Computed values

Q: What does r²SCAN give for a dilute solid solution of copper in hexagonal Ti2TaC2N (P6_3/mmc)?
A: The heat of solution of Cu is 3.12 eV, the heat of solution of Cu at saturation is 3.12 eV, the change of volume by one atom of Cu is 0.7 Å³ and the excess of the heat at saturation over that from the element is 0.00 eV.

Task: estimate the r²SCAN result for a dilute Cu solute in Ta4W5 (I4/mmm).
Answer: heat of solution of Cu 0.68 eV, heat of solution of Cu at saturation 0.68 eV, change of volume by one atom of Cu -2.3 Å³ and excess of the heat at saturation over that from the element 0.00 eV